cubic indium sesquioxide
functional: PET-OMAD-S+D3(BJ) (machine-learned potential)
conventional cell volume (80 atoms): 1036 Å³

PtAl<sub>4</sub>Ga in No. 123
functional: BEEF-vdW
conventional cell volume (6 atoms): 109.0 Å³
volume per atom: 18.16 Å³

YPd<sub>2</sub>Si<sub>2</sub> in No. 139
functional: DFT (r2SCAN)
conventional cell volume: 169.7 Å³
number of atoms in the cell: 10

Cu<sub>2</sub>CoCl<sub>5</sub> in No. 8
functional: r²SCAN+U+rVV10
conventional cell volume (Z = 2): 346.1 Å³

Mn<sub>3</sub>SnC in No. 221
functional: DFT (PBE)
conventional cell volume (5 atoms): 59.10 Å³

bismuth monotelluride in No. 194
functional: PBE+D3(BJ)
conventional cell volume (Z = 2): 161.8 Å³
volume per atom: 40.45 Å³

Sc<sub>2</sub>Ir<sub>6</sub>B in No. 225
functional: PET-OMat-S (machine-learned potential)
conventional cell volume (Z = 4): 524.2 Å³

SnGeSTe in R3m
functional: DFT (PBEsol)
conventional cell volume (hexagonal axes): 300.7 Å³
number of formula units Z: 3
volume per atom: 25.06 Å³

Na2LiTaS4 in P-42m
functional: hybrid DFT (HSE06)
conventional cell volume (8 atoms): 291.5 Å³

Bi3Sb2Te2 in C2/m
functional: SevenNet-0 (machine-learned potential)
conventional cell volume: 508.6 Å³
number of formula units Z: 2
volume per atom: 36.33 Å³

cubic perovskite potassium tantalum oxide
functional: DFT (PBE)
conventional cell volume (Z = 1): 65.24 Å³

Ba<sub>2</sub>RhCu<sub>2</sub> in No. 166
functional: r²SCAN+rVV10
conventional cell volume (hexagonal axes): 449.4 Å³
number of formula units Z: 3

InAlMgO<sub>4</sub> in No. 160
functional: SevenNet-l3i5 (machine-learned potential)
conventional cell volume (hexagonal axes, Z = 3): 242.3 Å³
volume per atom: 11.54 Å³

BaAg<sub>2</sub>S<sub>2</sub> in No. 139
functional: DFT (r2SCAN)
conventional cell volume: 229.0 Å³
number of atoms in the cell: 10

Zn4In2As3I5 in Pmm2
functional: DFT (r2SCAN)
conventional cell volume: 442.0 Å³
number of formula units Z: 1
volume per atom: 31.57 Å³

ferrous selenide in No. 129
functional: DFT-LDA
remark: doubtful
conventional cell volume (4 atoms): 68.25 Å³